Compound	Symmetry	Case	Functional	Remark	Result
InP	-	C<sub>P</sub>–v<sub>In</sub> center	hybrid DFT (HSE06)	C_P–v_In(+3) can rearrange into a lower defect; C_P–v_In can rearrange into a lower defect	total magnetization for charge state q = +3 1 μ_B
TiTe<sub>5</sub>	Cmcm, no. 63	-	optB86b-vdW	-	formation energy per atom -0.35 eV atom⁻¹